Computed values

| formula | space group | method | electronic DOS at the Fermi energy [per eV per atom] |
|---|---|---|---|
| strontium gold antimonide SrAu5Sb2 | Immm | r2SCAN | 0.33 |
| yttrium silicide Y3Si | Pnma | r2SCAN | 0.41 |
| Ni3Pt2 intermetallic | P2_1/m | r2SCAN | 0.76 |
| Ba2Ag3Sn intermetallic | Fmmm | r2SCAN | 0.48 |
| PdPt4Cu4 intermetallic | I4/mmm | r2SCAN | 0.57 |
| Co3Sb5As | P2/m | r2SCAN | 0.29 |
| gold indium antimonide AuInSb2 | P2/m | r²SCAN+rVV10 | 0.46 |
| yttrium scandium phosphide YSc5P6 | C2/m | r2SCAN | 0.10 |
| CaAg3Ge2 | Immm | r2SCAN | 0.38 |
| Hf2IrPt5 | Pbam | r2SCAN | 0.41 |
| Mg2ZrIr3 | Cmmm | r2SCAN | 0.25 |
| MgPt6In | P4/mmm | r2SCAN | 0.78 |
| Ca2EuCu2O4Cl2 | I4/mmm | r²SCAN+U | 0.54 |
| Hf6Si2B | P-62m | r2SCAN | 0.44 |
| Ti3TaS8 | R-3m | r²SCAN+rVV10 | 0.37 |
| AgGeTe4 | P21/m | r²SCAN+rVV10 | 0.45 |
| rubidium mercury oxide Rb4Hg2O | C2/m | r2SCAN | 0.27 |
| HfZrSbAs | P-3m1 | r2SCAN | 0.26 |
| Y5Ag4Ga intermetallic | P4/mmm | r2SCAN | 0.58 |
| Y6Ga2S3 | C2/m | r2SCAN | 0.54 |
| NiPdZn2 intermetallic | P4/mmm | r2SCAN | 0.29 |
| strontium palladium silver arsenide Sr2Pd3AgAs4 | P-4m2 | r2SCAN | 0.30 |
| zirconium indium aluminum nitride Zr4InAlN2 | P-6m2 | r2SCAN | 0.36 |
| copper tantalum fluoride Cu2TaF8 | P-3m1 | r²SCAN+U | 0.14 |